We ran SevenNet-l3i5 (machine-learned potential) on Ga₂AlAs₃ (space group I4̄m2) and found that its unit cell volume (Z = 2) is 285.8 Å³ and its volume per atom is 23.82 Å³.
When K₃Ag₃HgCl₈ (space group R3̄m) is calculated with r²SCAN+rVV10, the unit cell volume (hexagonal axes) is 1178 Å³, the number of formula units Z is 3 and the volume per atom is 26.18 Å³.
We ran MACE-MPA-0 (machine-learned potential) on YTaN₂O (space group C2/m) and found that its unit cell volume (Z = 4) is 253.9 Å³.
We ran DFT-r2SCAN on Fe6InSb (space group P4/mmm) and found that its unit cell volume (Z = 1) is 112.4 Å³.
When ZrPb₂CGe₂ (space group I4̄m2) is calculated with GAM, the unit cell volume is 304.0 Å³ and the number of formula units Z is 2.
We ran DFT-PBEsol on Ta₄N₅ (space group I4/m) and found that its unit cell volume is 198.6 Å³ and its number of formula units Z is 2.
We ran MACE-MPA-0 (machine-learned potential) on YMnNiP₂ (space group I4̄m2) and found that its unit cell volume is 142.2 Å³ and its number of atoms in the cell is 10.
When Li₃TlSe₃ (space group Pm3̄m) is calculated with DFT-r2SCAN, the unit cell volume (7 atoms) is 171.6 Å³ and the volume per atom is 24.51 Å³.
When half-Heusler HfNiPb is calculated with PET-OMat-S (machine-learned potential), the unit cell volume (12 atoms) is 238.5 Å³.
When CsBr₂F (space group P4/mmm) is calculated with WC, the unit cell volume (Z = 1) is 132.5 Å³ and the volume per atom is 33.12 Å³.
We ran DFT (LDA) on CuAl (space group Pm-3m) and found that its unit cell volume (Z = 1) is 25.11 Å³ and its volume per atom is 12.55 Å³.
When La₂PTe (space group P4/mmm) is calculated with PET-OMat-S (machine-learned potential), the unit cell volume (4 atoms) is 123.5 Å³.